Computed values

When tetragonal TaSiAs [P4/nmm, no. 129] is calculated with r²SCAN, the unit cell volume (Z = 2) is 96.42 Å³ and the volume per atom is 16.07 Å³.

We ran r2SCAN+rVV10 on monoclinic FeBSe3 [C2/m, no. 12] and found that its unit cell volume (20 atoms) is 364.2 Å³.

We ran r²SCAN on rhombohedral Ga2Al3N3P2 [R3m, no. 160] and found that its cell volume V (hexagonal axes) is 426.2 Å³, its number of atoms in the cell is 30 and its volume per atom is 14.21 Å³.

We ran LDA on Pb2Sn2Se3Te3 [Cm] and found that its cell volume V is 559.9 Å³, its number of atoms in the cell is 20 and its volume per atom is 28.00 Å³.

When L12 NbZn3 [Pm-3m] is calculated with mBEEF, the conventional cell volume (4 atoms) is 58.24 Å³.

When NpO2(SO4) [P21/c] is calculated with r²SCAN, the unit cell volume is 492.5 Å³, the number of formula units Z is 4 and the volume per atom is 15.39 Å³.

When tetragonal Mg2CdZnS4 [P-42m, no. 111] is calculated with r²SCAN, the unit cell volume is 180.0 Å³, the number of atoms in the cell is 8 and the volume per atom is 22.50 Å³.

We ran SevenNet-l3i5 (machine-learned potential) on monoclinic Sc3Se2Te2 [C2/m, no. 12] and found that its volume of the conventional unit cell (Z = 2) is 369.9 Å³.

When monoclinic InGaBi2 [C2/m, no. 12] is calculated with SevenNet-0 (machine-learned potential), the cell volume is 468.1 Å³ and the number of formula units Z is 4.

We ran r²SCAN on Sc5Ta4N6 [P-3m1] and found that its unit cell volume is 190.5 Å³, its number of formula units Z is 1 and its volume per atom is 12.70 Å³.

We ran MACE-MPA-0 (machine-learned potential) on monoclinic Li2NiZrO4 [C2/m, no. 12] and found that its unit cell volume is 164.6 Å³ and its number of atoms in the cell is 16.

We ran r2SCANh on orthorhombic Ba6SrCuSn8O24 [Amm2, no. 38] and found that its volume of the conventional unit cell is 1108 Å³ and its number of formula units Z is 2.

We ran r²SCAN on orthorhombic Sc2Se [Pnma, no. 62] and found that its unit-cell volume (12 atoms) is 246.6 Å³ and its volume per atom is 20.55 Å³.

When rhombohedral Nb2InC [R3m, no. 160] is calculated with GGA-PBEsol, the cell volume V (hexagonal axes, Z = 3) is 185.3 Å³.

We ran r2SCAN+rVV10 on monoclinic Gd2Cl5 [P21/m, no. 11] and found that its cell volume is 345.7 Å³ and its number of atoms in the cell is 14.

We ran GFN1-xTB (tight binding) on InGaP2 [Cm] and found that its cell volume V is 577.2 Å³ and its number of formula units Z is 6.

We ran HSE on monoclinic Au6In2Bi [C2/m, no. 12] and found that its cell volume (18 atoms) is 364.2 Å³.

We ran SevenNet-0+D3(BJ) (machine-learned potential) on monoclinic C7H4BrNS [P21, no. 4] and found that its unit-cell volume (28 atoms) is 338.9 Å³.

When AuNiIn [F-43m] is calculated with r²SCAN, the volume of the conventional unit cell is 231.4 Å³ and the number of atoms in the cell is 12.

When cubic NaPbTiBiO6 [F-43m, no. 216] is calculated with GGA-PBEsol, the unit-cell volume is 518.2 Å³ and the number of atoms in the cell is 40.

When orthorhombic NiFe3Co3 [Fmm2, no. 42] is calculated with GGA-PBEsol, the conventional cell volume is 303.8 Å³ and the number of formula units Z is 4.

We ran GGA-PBE on InGa2As2Sb [P3m1] and found that its conventional cell volume is 167.3 Å³ and its number of atoms in the cell is 6.

When cubic TeO3 [Im-3, no. 204] is calculated with HSE, the unit cell volume is 384.6 Å³ and the number of atoms in the cell is 32.

We ran GGA-PBEsol on La3Sb5O12 [I-43m] and found that its volume of the unit cell (80 atoms) is 1370 Å³ and its volume per atom is 17.12 Å³.